Calculated properties

Task: estimate the r2SCAN+rVV10 with HSE06 band edges result for substitutional Yb on the Ge site in GeS₂ (P4₂/nmc) (remark: further charges may be stable).
Answer: emission width at 300 K (electron capture at charge 0) 0.25 eV

Task: estimate the r2SCAN with HSE06 band edges result for substitutional Mn on the Zn site in Zn₄P₆N₁₂S (I-43m).
Answer: emission width at 300 K (electron capture at charge +1) 0.51 eV

Q: What does DFT-HSE06 give for an In self-interstitial in wolframite InNbO₄?
A: The emission width at 300 K (hole capture at charge +2) is 0.68 eV.

Q: What does r2SCAN with HSE06 band edges give for a vacant Y site in YSc₃O₆ (P2₁/m) (remark: further charges may be stable)?
A: The emission width at 300 K (electron capture at charge -2) is 0.57 eV.